r2SCAN gives tetragonal calcium nickel palladium nitride (Ca2NiPdN) in No. 123 an interband ε2 at 0.5 eV of 28, an interband ε2 at 0.75 eV of 11, an interband ε2 at 1 eV of 11, an interband ε2 at 1.25 eV of 12, an interband ε2 at 1.5 eV of 15 and an interband ε2 at 2 eV of 16.
r2SCAN predicts that orthorhombic La-Zn-Al compound La6Zn2Al in No. 71 has an interband ε2 at 0.5 eV of 94, an interband ε2 at 0.75 eV of 67, an interband ε2 at 1 eV of 49, an interband ε2 at 1.25 eV of 39, an interband ε2 at 1.5 eV of 32 and an interband ε2 at 2 eV of 21.
r2SCAN predicts that trigonal lanthanum copper phosphide (LaCu2P2) in No. 164 has an interband ε2 at 3 eV of 10 and an interband ε2 at 5 eV of 9.1.
r2SCAN gives Ba2ZnNbO6 in Fm-3m an interband ε2 at 0.5 eV of 13, an interband ε2 at 0.75 eV of 5.8, an interband ε2 at 1 eV of 1.6, an interband ε2 at 1.25 eV of 2.6, an interband ε2 at 1.5 eV of 0.91 and an interband ε2 at 2 eV of 0.15.
r2SCAN predicts that tetragonal Ni-Ga-Al compound Ni2GaAl in No. 123 has an interband ε2 at 3 eV of 10 and an interband ε2 at 5 eV of 7.4.
r2SCAN gives monoclinic Ca-Ni-Zn-Al compound CaNi3ZnAl in No. 10 an interband ε2 at 3 eV of 9.4 and an interband ε2 at 5 eV of 4.4.
r2SCAN predicts that rhombohedral zirconium molybdenum carbide (Zr4MoC5) in No. 166 has an interband ε2 at 0.5 eV of 24, an interband ε2 at 0.75 eV of 35, an interband ε2 at 1 eV of 66, an interband ε2 at 1.25 eV of 37, an interband ε2 at 1.5 eV of 18 and an interband ε2 at 2 eV of 13.
r2SCAN predicts that hexagonal tantalum cobalt phosphide (Ta2Co3P) in No. 194 has an interband ε2 at 3 eV of 20 and an interband ε2 at 5 eV of 12.
r²SCAN+rVV10 predicts that LaIn3Bi2 in C2/c has an interband ε2 at 0.5 eV of 122, an interband ε2 at 0.75 eV of 85, an interband ε2 at 1 eV of 60, an interband ε2 at 1.25 eV of 49, an interband ε2 at 1.5 eV of 42 and an interband ε2 at 2 eV of 25.
r2SCAN gives monoclinic palladium copper germanide (Pd2Cu6Ge) in No. 12 an interband ε2 at 0.5 eV of 83, an interband ε2 at 0.75 eV of 52, an interband ε2 at 1 eV of 37, an interband ε2 at 1.25 eV of 26, an interband ε2 at 1.5 eV of 22 and an interband ε2 at 2 eV of 16.
r2SCAN predicts that cubic Sc-Rh-Zn compound Sc2RhZn in No. 225 has an interband ε2 at 3 eV of 9.4 and an interband ε2 at 5 eV of 12.
r2SCAN gives tetragonal Hf-Zr-Zn compound Hf4ZrZn5 in No. 123 an interband ε2 at 0.5 eV of 42, an interband ε2 at 0.75 eV of 38, an interband ε2 at 1 eV of 30, an interband ε2 at 1.25 eV of 24, an interband ε2 at 1.5 eV of 27 and an interband ε2 at 2 eV of 27.
r2SCAN gives tetragonal Hf-Ti-Ag compound Hf2TiAg in No. 123 an interband ε2 at 3 eV of 12 and an interband ε2 at 5 eV of 7.0.
r2SCAN gives hexagonal V4SiC3 in No. 194 an interband ε2 at 0.5 eV of 26, an interband ε2 at 0.75 eV of 38, an interband ε2 at 1 eV of 61, an interband ε2 at 1.25 eV of 43, an interband ε2 at 1.5 eV of 28 and an interband ε2 at 2 eV of 17.
r2SCAN gives rhombohedral La-Y-Au compound LaY3Au4 in No. 166 an interband ε2 at 0.5 eV of 75, an interband ε2 at 0.75 eV of 48, an interband ε2 at 1 eV of 34, an interband ε2 at 1.25 eV of 16, an interband ε2 at 1.5 eV of 10 and an interband ε2 at 2 eV of 9.3.
r2SCAN gives Pt9Ga2Sb in P4/mmm an interband ε2 at 3 eV of 23 and an interband ε2 at 5 eV of 8.8.
r2SCAN predicts that ScCu2Au in I4/mmm has an interband ε2 at 3 eV of 14 and an interband ε2 at 5 eV of 9.4.
r2SCAN predicts that rhombohedral Hf-Cu-Be compound Hf2Cu2Be15 in No. 166 has an interband ε2 at 3 eV of 13 and an interband ε2 at 5 eV of 10.
r²SCAN+rVV10 predicts that rhombohedral strontium lanthanum scandium selenide (Sr3La3ScSe8) in No. 166 has an interband ε2 at 0.5 eV of 6.0, an interband ε2 at 0.75 eV of 1.7, an interband ε2 at 1 eV of 1.2, an interband ε2 at 1.25 eV of 0.56, an interband ε2 at 1.5 eV of 0.55 and an interband ε2 at 2 eV of 1.2.
r2SCAN gives orthorhombic lithium samarium germanide (Li2Sm2Ge3) in No. 63 an interband ε2 at 3 eV of 15 and an interband ε2 at 5 eV of 9.8.
r2SCAN gives orthorhombic Mg-Pd-Sn compound MgPdSn2 in No. 63 an interband ε2 at 3 eV of 13 and an interband ε2 at 5 eV of 6.3.
r2SCAN gives tetragonal Ni-Pd-Cu compound Ni2PdCu9 in No. 123 an interband ε2 at 3 eV of 9.1 and an interband ε2 at 5 eV of 6.6.
r2SCAN predicts that cubic gold rhodium sulfide (AuRh2S4) in No. 227 has an interband ε2 at 3 eV of 14 and an interband ε2 at 5 eV of 7.9.
r2SCAN gives orthorhombic Y-Ni-Ga compound Y2Ni2Ga in No. 71 an interband ε2 at 0.5 eV of 56, an interband ε2 at 0.75 eV of 41, an interband ε2 at 1 eV of 31, an interband ε2 at 1.25 eV of 28, an interband ε2 at 1.5 eV of 21 and an interband ε2 at 2 eV of 18.